Formula & Symmetry & Case & Functional & Result \\
\hline
spinel Lu₂MgSe₄ & - & - & r2SCAN+rVV10 shifted to the HSE06 gap & refractive index at long wavelengths 2.41; electronic permittivity 5.82; refractive index at 589 nm 2.56; onset of direct absorption at 1 per μm 3.21 eV; calculated onset above band gap 0.95 eV; onset of direct absorption at 10 per μm 3.68 eV \\
ordered In₀.₇₅Al₀.₂₅Sb₀.₂₅P₀.₅As₀.₂₅ & Ima2 & +1% (001) biaxial strain & PBE0 & calculated band gap 1.37 eV \\